Q: What does r2SCAN meta-GGA give for tetragonal Ac1 C4 Nb4 (I4/m, No. 87)?
A: The unit-cell volume (18 atoms) is 265.1 Å³ and the volume per atom is 14.73 Å³.